Computed values

amorphous In0.19Ge0.13Sb0.19Se0.49 was studied in r2SCAN with HSE06's shift (remark: a learned potential made the glass), where its real part of the refractive index at 1550 nm equals 3.921.
Within r2SCAN+rVV10, Cl5Rb2Tl2 [#46] is found to have an occupied Cl 3p band center relative to the Fermi level of -3.04 eV.
C14H10N2NiO4S4 [#2] was studied in r2SCAN+rVV10, where its elastic tensor component C11 equals 41.2 GPa, its elastic tensor component C12 equals 18.2 GPa, its elastic tensor component C13 equals 37.1 GPa, its elastic tensor component C22 equals 20.4 GPa, its elastic tensor component C23 equals 21.8 GPa and its elastic tensor component C33 equals 71.4 GPa.
BiRuSc4 [#15] was studied in r2SCAN meta-GGA, where its electronic density of states N(EF) with SO coupling equals 0.78 per eV per atom.
A substitutionally disordered alloy of Y2O2.938Se0.062 [#206] was studied in r2SCAN meta-GGA, where its average Y–O bond length equals 2.29 angstrom and its average Y–Se bond length equals 2.67 angstrom.
Within r2SCAN meta-GGA, Pd8Sb [#139] is found to have a Pd 4d partial density of states at the Fermi level per eV per Pd atom of 0.99, a Sb 5s partial density of states at the Fermi level per eV per Sb atom of 0.15 and a Sb 5p partial density of states at the Fermi level per eV per Sb atom of 0.22.
Within r2SCAN+U, Co3O14P4Pb [#14] is found to have a convex hull distance ΔE_hull of 0.0 meV atom⁻¹, a ρ of 4.71 g/cc and a heat of formation with spin-orbit effects included of -2.156 eV/atom.
FeNi5Al6 [Cmmm] was studied in r2SCAN meta-GGA, where its Vzz(Fe) equals -0.34 ×10²¹ V/m² and its quadrupole asymmetry parameter for iron equals 0.29.
ordered Sn1.5Ge1.5N4 [#166] was studied in DFT (PBEsol), where its C33 equals 428.9 GPa, its C44 equals 103.0 GPa, its Poisson's ratio (Voigt–Reuss–Hill average) equals 0.258, its empirically estimated Vickers hardness equals 17.32 GPa, its polycrystalline longitudinal elastic wave velocity vl equals 7.076 km s⁻¹ and its transverse elastic wave velocity in the polycrystal equals 4.040 km s⁻¹.
Ba2Li2Se5U [#12] was studied in r2SCAN+rVV10, where its convex hull distance ΔE_hull equals 0.0 meV atom⁻¹, its atomization energy per atom equals 4.62 eV/atom, its ρ equals 5.63 g/cc and its heat of formation with spin-orbit effects included equals -1.899 eV/atom.
Within r2SCAN meta-GGA, Ca2CuO6Ru [#14] (absolute temperature 300 K) is found to have a grain-interior phonon thermal conductivity parallel to a at 100 nm grain size of 3.4 W/m·K, a phonon thermal conductivity in the b direction inside one 100 nm grain of 3.4 W/m·K and a lattice thermal conductivity κL of an individual 100 nm crystallite along the c axis of 3.7 W/m·K.
Within r2SCAN meta-GGA, a neutral As vacancy defect in antiperovskite AsCr3N (μ_As at the As-rich limit) (remark: ends as Cr on As's site beside a vacancy of Cr) is found to have a formation energy of 2.92 eV.
CaCu5P2 [#71] was studied in r2SCAN meta-GGA, where its reflectance dip wavelength equals 620 nm and its reflectivity at the bottom of the spectral dip equals 27 %.
MgNiSc [#63] was studied in r2SCAN meta-GGA (remark: metallic, and in good metals electrons carry most of the heat), where its carrier thermal conductivity at 300 K according to the Wiedemann–Franz law equals 32 W/m·K, its bulk-to-shear modulus ratio equals 2.22, its speed of longitudinal sound waves equals 5.18 km s⁻¹, its S-wave velocity VS equals 2.75 km s⁻¹, its Debye velocity equals 3.07 km s⁻¹, its Debye temperature TD equals 345 K and its minimum phonon thermal conductivity equals 0.85 W/m·K.
NASICON-type Ge3Hf2Na4O12 was studied in r2SCAN meta-GGA, where its modulus of the germanium nuclear quadrupole coupling e²Qq/h equals 11.9 MHz and its highest NQR transition frequency for Ge equals 1.92 MHz.
Cl6Rb2W [#12] was studied in GW (G0W0@r2SCAN), where its quasiparticle weight at the valence band maximum equals 0.73 and its Z(CBM) equals 0.74.
Within HSE06 hybrid DFT, a P vacancy defect in P4Sr3 [#43] (Wyckoff position 16b at (0.09, 0.17, 0.99)) (remark: further charges may be stable) is found to have a (1+/0) charge transition level above the VBM of 1.44 eV and a (1+/0) charge transition level below the CBM of 0.05 eV.
Within r2SCAN meta-GGA, BeIn2S4 [#121] is found to have a maximum phonon frequency of 560 1/cm, a highest Γ-point LO phonon wavenumber of 560 1/cm, a DOS-weighted average phonon frequency ωav of 249 1/cm, a Debye temperature ΘD based on the mean phonon frequency ⟨ω⟩ of 478 K, a largest gap in the phonon spectrum of 92 1/cm and a zero-point energy of 46.4 meV atom⁻¹.
Within r2SCAN meta-GGA, Bi2CaO4 [#43] is found to have a bulk elastic modulus of 84 GPa.
Within r2SCAN meta-GGA, As2BiPd4 [#136] is found to have an average net Bader charge per Pd atom of -0.16 e, an average net Bader charge per Bi atom of 0.68 e and an average net Bader charge per As atom of -0.01 e.
SmMgGa [P-62m] was studied in r2SCAN meta-GGA, where its elastic tensor component C11 equals 114 GPa, its elastic tensor component C12 equals 28.9 GPa, its elastic tensor component C13 equals 39.9 GPa, its elastic tensor component C33 equals 111 GPa and its elastic tensor component C44 equals 64.0 GPa.
Within r2SCAN meta-GGA, Ce3Rh2Si2 [#57] is found to have an average atomic basin volume of cerium from Bader analysis of 21.4 Å3, an average atomic basin volume of rhodium from Bader analysis of 20.9 Å3 and an average atomic basin volume of silicon from Bader analysis of 21.2 Å3.
Zr2O(PO4)2 [Cmce] was studied in r2SCAN meta-GGA, where its maximum phonon frequency equals 1289 1/cm, its highest Γ-point LO phonon wavenumber equals 1289 1/cm, its DOS-weighted average phonon frequency ωav equals 482 1/cm, its Debye temperature ΘD based on the mean phonon frequency ⟨ω⟩ equals 925 K, its largest gap in the phonon spectrum equals 60 1/cm and its zero-point energy equals 89.7 meV atom⁻¹.
Within r2SCAN meta-GGA, CrMo2Si [#40] is found to have a density of states at the Fermi level of 0.48 per eV per atom.